{"compound": "YNiRu2Ga4", "space_group": "R-3m", "method": "r²SCAN", "unit cell volume (hexagonal axes) [Å³]": 380.4, "number of formula units Z": 3}
{"compound": "CsTi3Bi5", "space_group": "P6/mmm", "method": "r²SCAN", "unit cell volume (9 atoms) [Å³]": 284.4, "volume per atom [Å³]": 31.60}
{"compound": "PtCuAl2", "space_group": "Fm-3m", "method": "GGA-PBEsol", "unit cell volume (Z = 4) [Å³]": 217.9}
{"compound": "TaPdGe", "space_group": "P4/nmm", "method": "PET-OMAD-S (machine-learned potential)", "unit cell volume [Å³]": 98.55, "number of formula units Z": 2}
{"compound": "CoNiSn4", "space_group": "P4/nmm", "method": "GGA-PBE", "unit cell volume (12 atoms) [Å³]": 244.2, "volume per atom [Å³]": 20.35}
{"compound": "cubic Sc2O3", "method": "GGA-PBE", "unit cell volume (80 atoms) [Å³]": 974.3}
{"compound": "Ho6ScSe8", "space_group": "Fm-3m", "method": "r²SCAN", "unit cell volume [Å³]": 1457, "number of atoms in the cell": 60}
{"compound": "CsCo2As2", "space_group": "I4/mmm", "method": "r²SCAN", "unit cell volume (10 atoms) [Å³]": 215.4}
{"compound": "CdN6", "space_group": "C2", "method": "HSE", "unit cell volume (28 atoms) [Å³]": 439.5}
{"compound": "CaCo4Sn4Ge2", "space_group": "I-42m", "method": "r²SCAN", "unit cell volume (Z = 2) [Å³]": 383.0}
{"compound": "K2NaBr3", "space_group": "Immm", "method": "PET-OMat-S (machine-learned potential)", "unit cell volume (12 atoms) [Å³]": 412.2}
{"compound": "Zr3O", "space_group": "P-31c", "method": "GGA-PBEsol", "unit cell volume [Å³]": 279.7, "number of formula units Z": 4, "volume per atom [Å³]": 17.48}
{"compound": "Ge3C", "space_group": "R3m", "method": "r²SCAN", "unit cell volume (hexagonal axes) [Å³]": 206.9, "number of formula units Z": 3}
{"compound": "Al5Ga3O12", "space_group": "P1", "method": "r²SCAN+D4", "unit cell volume [Å³]": 172.5, "number of atoms in the cell": 20}
{"compound": "Y3C2", "space_group": "P-3m1", "method": "GGA-PBEsol", "unit cell volume [Å³]": 101.9, "number of formula units Z": 1}
{"compound": "WMo5Cr2N8", "space_group": "Cm", "method": "GGA-PBEsol", "unit cell volume [Å³]": 301.0, "number of atoms in the cell": 32}
{"compound": "Ga6GeAs4Se5", "space_group": "C2", "method": "r²SCAN+rVV10", "unit cell volume (32 atoms) [Å³]": 772.5, "volume per atom [Å³]": 24.14}
{"compound": "AuInS2", "space_group": "P-4m2", "method": "r²SCAN", "unit cell volume (Z = 1) [Å³]": 96.45}
{"compound": "Al5AsSb4", "space_group": "R3m", "method": "GGA-PBEsol", "unit cell volume (hexagonal axes) [Å³]": 840.6, "number of atoms in the cell": 30, "volume per atom [Å³]": 28.02}
{"compound": "W2MoO2Br11", "space_group": "P1", "method": "r²SCAN+rVV10", "unit cell volume (32 atoms) [Å³]": 920.3}
{"compound": "Ti3IrCo2", "space_group": "P-3m1", "method": "GGA-PBEsol", "unit cell volume (12 atoms) [Å³]": 161.2}
{"compound": "Nb2PtNiSi2", "space_group": "P21/m", "method": "GGA-PBEsol", "unit cell volume [Å³]": 169.0, "number of atoms in the cell": 12}
{"compound": "Ga3AlO6", "space_group": "Cm", "method": "LDA", "unit cell volume [Å³]": 206.0, "number of atoms in the cell": 20}
{"compound": "hexagonal ReB2", "method": "r²SCANh", "unit cell volume (Z = 2) [Å³]": 54.06}